When undoped AsS (realgar, P21/c) is measured, the optical gap is 2.4 eV (photoconductivity). At the HSE06+D3(BJ) level, substitutional Cl on the S site (Cl_S) (site 1 of 2) in arsenic monosulfide (AsS) (space group No. 19) (1 in 16) shows a theoretical widest gap in the density of states around E_F of 0.924 eV and a theoretical HOMO-LUMO gap of 0.000 eV.
At the HSE06 level, substitutional Ga on the Al site (Ga_Al) (site 2 of 3) in InAl3P3As (space group No. 1) (1 in 12) shows a theoretical widest gap in the density of states around E_F of 2.156 eV and a theoretical HOMO-LUMO gap of 2.156 eV.
According to PBEsol, substitutional Cl on the Se site (Cl_Se) in Zn3S2Se (space group No. 156) (1 in 4) has a theoretical widest gap in the density of states around E_F of 1.625 eV and a theoretical HOMO-LUMO gap of 0.000 eV.
At the WC level, substitutional P on the Ti site (P_Ti) in ilmenite nickel titanate (space group No. 148) (1 in 8) (remark: not the ground state) shows a theoretical widest gap in the density of states around E_F of 0.721 eV and a theoretical HOMO-LUMO gap of 0.000 eV.
Experiment gives SiC (P63mc) a band gap of 2.86 eV (α (mainly 6H), 298 K). At the HSE06 level, 6H-silicon carbide (space group No. 186) shows a theoretical widest gap in the density of states around E_F of 2.950 eV and a theoretical HOMO-LUMO gap of 2.950 eV.
According to HSE06, a neutral missing O atom (v_O) in cubic double perovskite Ba2LuBiO6 (30-atom cell) has a theoretical widest gap in the density of states around E_F of 2.451 eV and a theoretical HOMO-LUMO gap of 2.451 eV.
As measured, undoped LuVO4 (I41/amd) has a band gap of 3.8 eV (single crystal). At the PBEsol level, substitutional Ca on the Lu site (Ca_Lu) in scheelite lutetium orthovanadate (1 in 4) shows a theoretical widest gap in the density of states around E_F of 2.618 eV and a theoretical HOMO-LUMO gap of 0.000 eV.
According to HSE12, substitutional Cu on the Mg site (Cu_Mg) (site 2 of 2) in Mg3Zn5O8 (space group No. 42) (1 in 6) has a theoretical widest gap in the density of states around E_F of 3.544 eV, a theoretical HOMO-LUMO gap of 3.544 eV, a net spin magnetic moment per cell of 1 μB and a maximum atom-resolved spin moment of 0.790 μB.
At the HISS level, a neutral Te antisite on the Hg site (Te_Hg) (next to 4 S) in Cd3Hg2S4Te (space group No. 44) (30-atom cell) shows a theoretical widest gap in the density of states around E_F of 1.094 eV, a theoretical HOMO-LUMO gap of 1.094 eV, a net spin magnetic moment per cell of 2 μB and a maximum atom-resolved spin moment of 0.757 μB.
At the HSE06 level, La substituting for Ca in CaV2O5 (space group Pmmn) (1 in 4) (remark: doubtful: the run may have ended in a false, metastable or unconverged electronic or spin state) shows a theoretical widest gap in the density of states around E_F of 2.122 eV, a theoretical HOMO-LUMO gap of 0.000 eV and a net spin magnetic moment per cell of 0.000 μB.
At the r2SCAN+D3(BJ) level, a free-standing 2D crystal of SbBO3 shows a theoretical widest gap in the density of states around E_F of 4.091 eV and a theoretical HOMO-LUMO gap of 4.091 eV.
According to HSE06, substitutional As on the S site (As_S) (site 2 of 6) in MgCd5S6 (space group No. 156) (1 in 18) has a theoretical widest gap in the density of states around E_F of 1.689 eV and a theoretical HOMO-LUMO gap of 0.000 eV.
According to RS-DDH, CsZnAs (space group No. 187) has a theoretical widest gap in the density of states around E_F of 1.063 eV and a theoretical HOMO-LUMO gap of 1.063 eV.
According to PBEsol, substitutional Sc on the Sr site (Sc_Sr) (5-fold site) in Sr3Sn2O7 (space group No. 63) (1 in 6) has a theoretical widest gap in the density of states around E_F of 2.232 eV and a theoretical HOMO-LUMO gap of 0.000 eV.
At the HSE12s level, MgCdSi2P4 (space group I-4) shows a theoretical widest gap in the density of states around E_F of 2.067 eV and a theoretical HOMO-LUMO gap of 2.067 eV.
At the TASK level, CsLiHgTe2 (space group No. 119) shows a theoretical widest gap in the density of states around E_F of 1.599 eV and a theoretical HOMO-LUMO gap of 1.599 eV.
At the HSE06 level, Sr2NbN3 (space group C2/c) shows a theoretical widest gap in the density of states around E_F of 3.415 eV and a theoretical HOMO-LUMO gap of 3.415 eV.
Experimentally, undoped SiO2 (phase not stated) has a band gap of 9.0 eV (300 K). At the PBEsol level, substitutional vanadium on the Si site in β-cristobalite silica (space group No. 122) (1 in 16) (remark: doubtful) shows a theoretical widest gap in the density of states around E_F of 3.430 eV.